Computed values

LaSn2Bi2 (space group Cmcm) by r²SCAN+rVV10 => calculated density 8.94 g cm⁻³
HfRuPo (space group F-43m) by r2SCAN meta-GGA => calculated density 12.39 g cm⁻³, E_hull (compound itself excluded from the hull) 216 meV per atom, crystal binding energy relative to isolated atoms 5.35 eV/atom, total density of states (TDOS) at E_F 0.05 per eV per atom
K2Dy4Cu4S9 (space group C2/m) by r2SCAN meta-GGA => calculated density 5.26 g cm⁻³, E_hull (compound itself excluded from the hull) 2 meV per atom
PbNiO3 (space group R3c) by r2SCAN meta-GGA => calculated density 8.92 g cm⁻³, E_hull (compound itself excluded from the hull) 11 meV per atom, crystal binding energy relative to isolated atoms 4.28 eV/atom, total density of states (TDOS) at E_F 0.08 per eV per atom
Mg2Pt (space group I4/mcm) by r2SCAN meta-GGA => calculated density 7.20 g cm⁻³, E_hull (compound itself excluded from the hull) -8 meV per atom, crystal binding energy relative to isolated atoms 3.77 eV/atom, total density of states (TDOS) at E_F 0.23 per eV per atom
YGa3O6 (space group P2_1/c) by r2SCAN meta-GGA => calculated density 6.18 g cm⁻³, E_hull (compound itself excluded from the hull) 47 meV per atom, crystal binding energy relative to isolated atoms 5.50 eV/atom
SmPt2Ge2 (space group P4/nmm) by r2SCAN meta-GGA => calculated density 12.2 g cm⁻³
SrCaAuN (space group Cmcm) by r2SCAN meta-GGA => calculated density 6.50 g cm⁻³, E_hull (compound itself excluded from the hull) -21 meV per atom, crystal binding energy relative to isolated atoms 3.89 eV/atom, total density of states (TDOS) at E_F 0.09 per eV per atom
KLiCdS2 (space group C2/m) by HSE06 hybrid DFT => calculated density 2.961 g cm⁻³, mean distance to the closest neighbouring atom 2.611 Å, lattice constant a 13.34 Å, lattice constant b 4.204 Å, unit-cell edge length c 9.012 Å, conventional unit-cell parameter β 99.03 deg
amorphous Ti60Si40 by r2SCAN meta-GGA (remark: a learned potential made the glass) => mass density (ρ) 4.27 g cm⁻³
TlLaSe2 (space group Fd-3m) by r²SCAN+rVV10 => calculated density 6.60 g cm⁻³, E_hull (compound itself excluded from the hull) 10 meV per atom, crystal binding energy relative to isolated atoms 4.63 eV/atom
Mg2MnSbO6 (space group P1) by r²SCAN+U => calculated density 5.03 g cm⁻³, E_hull (compound itself excluded from the hull) 30 meV per atom
amorphous In42Ga32Sn26 oxide by r²SCAN+rVV10 (remark: a learned potential made the glass) => mass density (ρ) 6.398 g cm⁻³, modulus of elasticity in tension 116.320 GPa, avg. CN of cations 5.357, average bond length 2.057 Å, ΔE_form -1.841 eV/atom
Ir4Si3 (space group Ia-3d) by r2SCAN meta-GGA => calculated density 14.67 g cm⁻³, E_hull (compound itself excluded from the hull) 122 meV per atom, crystal binding energy relative to isolated atoms 6.64 eV/atom, total density of states (TDOS) at E_F 0.28 per eV per atom
Fe6ZnAlC2 (space group R-3m) by r2SCAN meta-GGA => calculated density 6.67 g cm⁻³, E_hull (compound itself excluded from the hull) 116 meV per atom, crystal binding energy relative to isolated atoms 4.80 eV/atom, total density of states (TDOS) at E_F 0.56 per eV per atom
MnFe3Al (space group P2_1/c) by r2SCAN meta-GGA => calculated density 6.58 g cm⁻³, E_hull (compound itself excluded from the hull) 66 meV per atom, crystal binding energy relative to isolated atoms 4.25 eV/atom, total density of states (TDOS) at E_F 0.56 per eV per atom